Simulation summary

Crystal & Symmetry & Functional & Result \\
\hline
CdAl4P4Se & R3m & PET-OMAD-S (machine-learned potential) & cell volume (hexagonal axes) 650.0 Å³; number of atoms in the cell 30 \\
barium strontium oxide (Ba$_3$SrO$_4$) & #221 & DFT-PBEsol & unit cell volume 158.6 Å³; number of formula units Z 1 \\
Bi$_2$SeS$_2$ & #166 & HSE06+D3 & unit cell volume (hexagonal axes) 386.8 Å³; number of formula units Z 3 \\
hafnium niobium carbide (HfNb$_2$C$_3$) & #164 & DFT (r2SCAN) & unit cell volume (Z = 1) 69.84 Å³ \\
Ir-Co-Al compound Ir$_4$CoAl$_5$ & #123 & PET-OMat-S (machine-learned potential) & conventional cell volume 133.0 Å³; number of formula units Z 1 \\
Ti2AgAl5 & P2 & DFT-PBEsol & volume of the unit cell 129.0 Å³; number of formula units Z 1 \\
InSbSi$_2$Te$_6$ & #146 & r2SCAN+rVV10 & cell volume V (hexagonal axes, Z = 3) 951.9 Å³ \\
gallium nitride (GaN) & - & CHGNet 0.3.0 (machine-learned potential) & volume of the unit cell (Z = 2) 46.70 Å³ \\